Calculated properties

| formula | space group | theory | result |
|---|---|---|---|
| MgZnSi2N4 | P21 | PBE | volume of the conventional unit cell 171.2 Å³; number of formula units Z 2; volume per atom 10.70 Å³ |
| PdCu3Al8 | Pm-3m | r2SCAN | unit-cell volume 193.0 Å³; number of atoms in the cell 12 |
| Al2Se2Te | R3m | PBE+D3(BJ) | volume of the unit cell (hexagonal axes, Z = 3) 340.9 Å³; volume per atom 22.73 Å³ |
| trigonal tellurium | - | rev-vdW-DF2 | cell volume 103.6 Å³; number of atoms in the cell 3; volume per atom 34.55 Å³ |
| Cd3S2Se | R3m | r2SCAN | conventional cell volume (hexagonal axes) 477.2 Å³; number of formula units Z 3 |
| Al3In9P2Sb10 | Cm | MACE-MPA-0+D3(BJ) (machine-learned potential) | conventional cell volume 1505 Å³; number of formula units Z 2 |
| CoFe3 | R-3m | MACE-MPA-0 (machine-learned potential) | cell volume V (hexagonal axes, 12 atoms) 141.1 Å³; volume per atom 11.76 Å³ |
| ZrTiN2Cl2 | P2/m | PBE+D3(BJ) | cell volume V (12 atoms) 191.0 Å³ |
| SrMn2P2 | P-3m1 | PBE | unit cell volume 99.00 Å³; number of atoms in the cell 5 |
| LaZrOSe2 | C2/m | r2SCAN | unit-cell volume (20 atoms) 428.2 Å³ |
| Sn2SbS2Cl3 | Cmc21 | rev-vdW-DF2 | cell volume V 898.4 Å³; number of atoms in the cell 32; volume per atom 28.07 Å³ |
| Ba3EuH4Cl4 | I4mm | HSE06 | conventional cell volume (24 atoms) 537.9 Å³ |